{"compound": "Al2Tm3", "space_group": "P4_2/mnm", "method": "r2SCAN", "distance to the convex hull [meV per atom]": 11, "total density of states (TDOS) at EF [per eV per atom]": 0.61, "γ_bare [mJ/(mol K²)]": 7.15, "density ρ [g/cc]": 7.61, "net magnetic moment excluding 4f moments [μB per formula unit]": 0.00}
{"compound": "PdCo2Zr3", "space_group": "P4/mmm", "method": "r2SCAN", "distance to the convex hull [meV per atom]": 32, "cohesive energy of the solid [eV/atom]": 5.51, "total density of states (TDOS) at EF [per eV per atom]": 0.68, "γ_bare [mJ/(mol K²)]": 9.60, "density ρ [g/cc]": 8.01}
{"compound": "CrMo2W2C5", "space_group": "Pm", "system": "ordered Amm2 structure with 25% unlike-atom pairs", "method": "PBEsol+DMFT", "Sommerfeld parameter γ [mJ/(mol K²)]": 5.01}
{"compound": "HfVRu2", "space_group": "Fm-3m", "method": "r2SCAN", "distance to the convex hull [meV per atom]": 98, "cohesive energy of the solid [eV/atom]": 6.40, "total density of states (TDOS) at EF [per eV per atom]": 0.45, "γ_bare [mJ/(mol K²)]": 4.28, "density ρ [g/cc]": 11.77, "formation energy per atom including spin-orbit coupling [eV/atom]": -0.502}
{"compound": "SiO2-MgO glass (molar ratio 53:47)", "method": "r²SCAN+rVV10", "remark": "a learned potential made the glass", "vibrational entropy at room temperature [k_B per atom]": 1.79, "zero-point vibrational energy [meV per atom]": 92.3}
{"compound": "AgCu7", "space_group": "Fmmm", "method": "r2SCAN", "distance to the convex hull [meV per atom]": 60, "cohesive energy of the solid [eV/atom]": 3.71, "total density of states (TDOS) at EF [per eV per atom]": 0.29, "γ_bare [mJ/(mol K²)]": 5.44, "density ρ [g/cc]": 9.40}
{"compound": "Zn2CuMgSe4", "space_group": "I-42m", "method": "PBEsol+DMFT", "Sommerfeld parameter γ [mJ/(mol K²)]": 9.864}
{"compound": "SnY4SeS2", "space_group": "P2/m", "method": "r2SCAN", "distance to the convex hull [meV per atom]": 50, "cohesive energy of the solid [eV/atom]": 5.36, "total density of states (TDOS) at EF [per eV per atom]": 0.34, "γ_bare [mJ/(mol K²)]": 6.32, "density ρ [g/cc]": 5.32, "formation energy per atom including spin-orbit coupling [eV/atom]": -1.841}
{"compound": "VNiTe4", "space_group": "P2/m", "method": "r²SCAN+rVV10", "distance to the convex hull [meV per atom]": 85, "cohesive energy of the solid [eV/atom]": 3.62, "total density of states (TDOS) at EF [per eV per atom]": 0.34, "γ_bare [mJ/(mol K²)]": 4.80, "density ρ [g/cc]": 6.95, "formation energy per atom including spin-orbit coupling [eV/atom]": -0.313}
{"compound": "RuNbGe", "space_group": "Ima2", "method": "r2SCAN", "distance to the convex hull [meV per atom]": 0.0, "cohesive energy of the solid [eV/atom]": 6.01, "total density of states (TDOS) at EF [per eV per atom]": 0.60, "γ_bare [mJ/(mol K²)]": 4.20, "density ρ [g/cc]": 9.62}
{"compound": "(100) InTi3 surface", "space_group": "I4/mmm", "system": "4.0 Å slab", "method": "PBEsol+DMFT", "Sommerfeld parameter γ [mJ/(mol K²)]": 26.688}
{"compound": "Cs3Tl2MgBr9", "space_group": "P-3m1", "method": "r²SCAN+rVV10", "distance to the convex hull [meV per atom]": 45, "cohesive energy of the solid [eV/atom]": 2.94, "total density of states (TDOS) at EF [per eV per atom]": 0.04, "γ_bare [mJ/(mol K²)]": 1.3, "density ρ [g/cc]": 4.86, "formation energy per atom including spin-orbit coupling [eV/atom]": -1.443}